Computed values

Task: estimate the rVV10 result for a sheet of CuAlTe2 (space group Pm) (2 layers).
Answer: calculated minimum direct band gap 0.916 eV
In experiments on bulk CuAlTe2 (I-42d), the band gap is 2.06 eV.

Task: estimate the r2SCAN result for Ba3SiI2 (space group Fddd).
Answer: calculated minimum direct band gap 0.368 eV

Q: What does HSE06 give for hexagonal ThTlInF₆ (space group P6̄, no. 174) ((0001) biaxial strain, ε = -1.5%)?
A: The calculated minimum direct band gap is 3.405 eV, the strain energy is 2.255 meV/atom and the average in-plane normal stress (+ tensile, − compressive) is -1.393 GPa.

Q: What does r2SCAN give for rhombohedral MgPb₃SnS₅ (space group R3m, no. 160)?
A: The calculated minimum direct band gap is 0.631 eV.